Simulation summary

Ru₂Ra₃O₇ (I4/mmm, #139) was studied in r2SCAN (remark: the magnetic order is undecided), where its magnetic moment equals 4.30 μB/formula unit.
Within LAK, L10 NiFe (P4/mmm) is found to have a net magnetic moment of 3.57 μB per formula unit.
Within r2SCAN, MoC (P213) is found to have a net magnetic moment of 0.00 μB/formula unit.
Within r2SCAN, PtNi (Amm2, #38) (remark: another spin order may be lower) is found to have a net moment per formula unit of 1.22 μB.
Li3Ni3MnO8 (P-1) was studied in r2SCAN+U, where its total magnetic moment equals 0.00 μB per formula unit.
Within r2SCAN, Pr2Tb3Si4 (P21/c) (remark: 4f moments left out; the magnetic order is undecided) is found to have a total magnetic moment per formula unit of 1.08 μB.
Within revTPSS, Ni₃Ca₅ (I4/mcm, #140) is found to have a total magnetic moment per formula unit of 0.00 μB.
Within r2SCAN+U, TaCrEu₂O₆ (Fm3̄m, #225) is found to have a net magnetic moment of 11.0 μB per formula unit.
Rh₂Y₃Si₃ (Cmcm, #63) was studied in r2SCAN, where its total magnetic moment equals 0.00 μB per formula unit.
Within vdW-DF-cx, siderite (FeCO3) (R-3c) (remark: in its own antiferromagnetic order) is found to have a total magnetic moment per formula unit of 0.00 μB.
NiV (Pm3̄m, #221) was studied in HSE06 (remark: another spin order may be lower), where its M_tot per f.u. equals 3.01 Bohr magnetons.
Ba2Mn2Bi2O (P63/mmc) was studied in r2SCAN, where its total spin moment equals 0.00 μB/formula unit.
yttrium nickel borocarbide (I4/mmm, #139) was studied in r2SCAN+rVV10, where its net magnetic moment equals 0.00 μB per formula unit.
InCaP (P4/nmm, #129) was studied in r2SCAN+rVV10, where its magnetic moment equals 0.00 μB/formula unit.
Within r2SCAN+D4, germanium(IV) sulfide (P4₂/nmc, #137) is found to have a net moment of 0.00 μB/formula unit.
Within SCAN+rVV10, Fe7Pb (I4/mmm) (remark: another spin order may be lower) is found to have a total spin moment per formula unit of 17.94 μB.